DFT results

r²SCAN run on orthorhombic Sc2Ni3Ge5 (space group #72) finished: average vacancy-set energy = 0.32 eV
HSE06 run on TaTe2Cl6 (space group P-1) finished: calculated band gap = 1.3 eV
HSE06 run on orthorhombic Pb2HfOS3 (space group #71), in the unit cell of Ba2HfOS3 finished: min. optical phonon freq. at Γ (imag. as negative) = -135.9 cm⁻¹
r²SCAN+rVV10 run on monoclinic PdZrTe3 (space group #11) finished: exfoliation energy without layer relaxation = 34.3 meV Å⁻², interlayer distance in the bulk crystal = 6.35 angstrom, closest interlayer contact distance = 3.27 angstrom
r²SCAN run on orthorhombic Mn5Al (space group #65) finished: bare intraband plasma frequency ħω_p = 3.72 eV, minimum Drude plasma frequency over polarization directions = 3.51 eV, lowest-energy plasmon = 16.38 eV, negative of the ratio of the real to the imaginary part of the permittivity at 633 nm = 0.02, solar absorptance of an opaque sample = 43 %, T_lum (film thickness 10 nm) = 25 %
r²SCAN run on NdPS (space group Pnma) finished: phonon free energy Fph(50 K) = 38 meV per atom, phonon free energy Fph(100 K) = 36 meV per atom, phonon free energy Fph(200 K) = 20 meV per atom, phonon free energy Fph(298 K) = -5 meV per atom, phonon free energy Fph(600 K) = -125 meV per atom, phonon free energy Fph(1000 K) = -342 meV per atom
HSE06 + SOC run on CsMgH3 (space group R-3m), electrons finished: Seebeck coefficient α for a doping density of 1e+18/cm³ at 900 K = -512 uV/K, Seebeck coefficient α for a doping density of 1e+19/cm³ at 900 K = -316 uV/K, Seebeck coefficient α for a doping density of 1e+20/cm³ at 900 K = -138 uV/K
r²SCAN run on Sr2AuO2I (space group R-3m) finished: formation energy per atom = -2.2 eV/atom